First-principles data

r2SCAN run on ZnS (P3m1, no. 156) finished: powder d = 7.33 pm/V, largest d with pump and harmonic polarised alike = 11.4 pm/V, Miller ratio = 0.085 pm/V
r2SCAN run on benitoite-type BaZrSi3O9 finished: powder d = 0.35 pm/V, largest d with pump and harmonic polarised alike = 0.51 pm/V, Miller ratio = 0.054 pm/V
r2SCAN run on ordered Ga0.5Al0.5Te0.5S0.5 (P3m1, no. 156) finished: powder d = 19.4 pm/V, largest d with pump and harmonic polarised alike = 29.7 pm/V, Miller ratio = 0.098 pm/V
r2SCAN run on CaYAl3O7 (P21, no. 4) finished: powder d = 0.27 pm/V, largest d with pump and harmonic polarised alike = 0.39 pm/V, Miller ratio = 0.030 pm/V